- Sr3Y2BiCu3FeO12 (Amm2, orthorhombic): r2SCAN+U E_hull 44 meV atom⁻¹, calculated density 6.30 g cm⁻³, formation enthalpy with spin-orbit coupling -2.295 eV per atom
- cubic RuAl(110) on cubic CdS(110): r2SCAN+rVV10 shortest film–substrate distance 2.34 Å, interface dipole 0.303 eV
- BaAl4Se7 (Pc, monoclinic): HSE optical dielectric constant 5.27, real part of the refractive index 2.29, double refraction 0.043, sub-gap reflectivity R 0.154, electronic polarisability 44.0 Å³ per formula unit
- KCu4MgV3O13 (P21/m, monoclinic): r2SCAN+U V–O nearest-neighbor distance 1.66 Å, Cu–O nearest-neighbor distance 1.92 Å, Mg–O nearest-neighbor distance 2.01 Å, K–O nearest-neighbor distance 2.79 Å
- GaAlSe3 (Cc, monoclinic): r2SCAN+rVV10 average volume per atom 24.6 Å³/atom
- LaY2Si4 (Immm, orthorhombic): r²SCAN reflectance (λ = 450 nm) 39 %, reflectance (λ = 550 nm) 48 %, reflectance (λ = 633 nm) 52 %, reflectance (λ = 650 nm) 53 %
- Nb3VIr4 (P2/m, monoclinic): r²SCAN shear modulus 112 GPa, Young's modulus of elasticity 294 GPa, Poisson's ratio 0.32, calculated density 14.8 g cm⁻³, bulk modulus B 270 GPa, universal anisotropy factor AU 0.79
- Ni3Sn4 (C2/m, monoclinic), -3.6% uniaxial strain along [100], other dimensions held: r²SCAN strain energy 15.87 meV atom⁻¹, applied uniaxial stress (σ > 0 for tension) -8.250 GPa